Simulation summary

Sr2Si3Al5 in P-4m2
functional: r2SCAN+rVV10
cell volume V (Z = 1): 209.7 Å³

ZnHg3S2Te2 in R3m
functional: r²SCAN
cell volume V (hexagonal axes): 694.0 Å³
number of formula units Z: 3

Ni$_{3}$Sn$_{2}$Bi in Cmcm, no. 63
functional: r²SCAN
cell volume V: 424.4 Å³
number of formula units Z: 4

AcRuSbO in P4/nmm, no. 129
functional: r²SCAN
cell volume V: 172.3 Å³
number of atoms in the cell: 8

CuAl$_{4}$ in I4/mmm, no. 139
functional: EAM (force field)
cell volume V: 144.6 Å³
number of atoms in the cell: 10

AuGaSSe in R3m, no. 160
functional: SevenNet-l3i5 (machine-learned potential)
cell volume V (hexagonal axes, 12 atoms): 232.4 Å³

Sc$_{2}$TiZnN in P4/mmm, no. 123
functional: TM
cell volume V: 78.37 Å³
number of formula units Z: 1
volume per atom: 15.67 Å³

TaRu$_{2}$Si in P4/mmm, no. 123
functional: r²SCAN
cell volume V (4 atoms): 55.80 Å³